Calculated properties

1. GaPd7Ca2P3 [I-4m2]: r2SCAN meta-GGA wavelength (dip in reflectance) 630 nm, reflectance (dip in reflectance) 50 %
2. Ba5Rh2Ag [I4/mcm]: r2SCAN meta-GGA wavelength (dip in reflectance) 530 nm, reflectance (dip in reflectance) 49 %
3. Tl2AuFr [Cmcm]: r2SCAN meta-GGA wavelength (dip in reflectance) 660 nm, reflectance (dip in reflectance) 37 %
4. In4Au4Ba3 [Immm]: r2SCAN meta-GGA wavelength (dip in reflectance) 630 nm, reflectance (dip in reflectance) 51 %
5. Pd2Sr3Ge4 [C2/m]: r2SCAN meta-GGA wavelength (dip in reflectance) 650 nm, reflectance (dip in reflectance) 40 %
6. CoN [F-43m]: r2SCAN meta-GGA wavelength (dip in reflectance) 420 nm, reflectance (dip in reflectance) 59 %
7. AlRu3Si2 [P4/mmm]: r2SCAN meta-GGA wavelength (dip in reflectance) 720 nm, reflectance (dip in reflectance) 20 %
8. SrTa2Ir2 [I4/mmm]: r2SCAN meta-GGA wavelength (dip in reflectance) 510 nm, reflectance (dip in reflectance) 39 %
9. PdBaAs [I41md]: r²SCAN+rVV10 wavelength (dip in reflectance) 410 nm, reflectance (dip in reflectance) 25 %
10. In3Zn3Sc2 [P-6m2]: r2SCAN meta-GGA wavelength (dip in reflectance) 430 nm, reflectance (dip in reflectance) 50 %
11. IrAuZn2 [P4/mmm]: r2SCAN meta-GGA wavelength (dip in reflectance) 740 nm, reflectance (dip in reflectance) 60 %
12. AuSrBaGe3 [Fmmm]: r2SCAN meta-GGA wavelength (dip in reflectance) 420 nm, reflectance (dip in reflectance) 39 %
13. Sc3RuGa3Si2 [P-62m]: r2SCAN meta-GGA wavelength (dip in reflectance) 600 nm, reflectance (dip in reflectance) 46 %
14. SnAg3Y2S6 [C2/m]: r2SCAN meta-GGA wavelength (dip in reflectance) 610 nm, reflectance (dip in reflectance) 24 %
15. GaV8 [Fmmm]: r2SCAN meta-GGA wavelength (dip in reflectance) 500 nm, reflectance (dip in reflectance) 52 %
16. SrSb5 [C2/m]: r²SCAN+rVV10 wavelength (dip in reflectance) 690 nm, reflectance (dip in reflectance) 68 %